First-principles data

At the r2SCAN meta-GGA level, LaCoNi2 in R-3m shows a ρ × λ (worst axis) of 24.8 ×10⁻¹⁶ Ω m².
At the r2SCAN meta-GGA level, TaVMo6 in P4/mmm shows a ρ × λ (worst axis) of 8.66 ×10⁻¹⁶ Ω m².
According to r2SCAN meta-GGA, Mg3CuGa3 in C2/m has a ρ × λ (worst axis) of 18.0 ×10⁻¹⁶ Ω m².
According to r2SCAN meta-GGA, Ca3ZnGa2 in P4/mmm has a ρ × λ (worst axis) of 11.9 ×10⁻¹⁶ Ω m².
According to r2SCAN meta-GGA, Ir3Se8 in R-3 has a ρ × λ (worst axis) of 97.9 ×10⁻¹⁶ Ω m².
At the r2SCAN meta-GGA level, ordered W0.25Mo0.75 in Immm shows a ρ × λ (worst axis) of 7.40 ×10⁻¹⁶ Ω m².
At the r2SCAN meta-GGA level, La2Sc2CSb2 in I4/mmm shows a ρ × λ (worst axis) of 29.8 ×10⁻¹⁶ Ω m² and a transport spin polarisation of 10 %.
At the r2SCAN meta-GGA level, CaY2Pt9 in R-3m shows a ρ × λ (worst axis) of 20.0 ×10⁻¹⁶ Ω m².
At the r2SCAN meta-GGA level, ordered PdGe0.5Si0.5 in Pmn2_1 shows a ρ × λ (worst axis) of 18.7 ×10⁻¹⁶ Ω m².
According to r2SCAN meta-GGA, SrCaMg in P4/nmm has a ρ × λ (worst axis) of 29.6 ×10⁻¹⁶ Ω m².
At the r2SCAN meta-GGA level, HfZr3W8 in R3m shows a ρ × λ (worst axis) of 16.7 ×10⁻¹⁶ Ω m².
According to r2SCAN meta-GGA, Ti2MoCo in P4/mmm has a ρ × λ (worst axis) of 10.7 ×10⁻¹⁶ Ω m² and a transport spin polarisation of -4 %.
At the r2SCAN meta-GGA level, RuZn3 in I4/mmm shows a ρ × λ (worst axis) of 14.8 ×10⁻¹⁶ Ω m² and a transport spin polarisation of 32 %.
At the r2SCAN meta-GGA level, Ni4PdPt5 in Pmmm shows a ρ × λ (worst axis) of 9.79 ×10⁻¹⁶ Ω m² and a transport spin polarisation of 27 %.
According to r2SCAN meta-GGA, Y2Pd5Sn2 in P4/mmm has a ρ × λ (worst axis) of 36.3 ×10⁻¹⁶ Ω m².
At the r2SCAN meta-GGA level, TiTa3Mo in Cm shows a ρ × λ (worst axis) of 10.1 ×10⁻¹⁶ Ω m².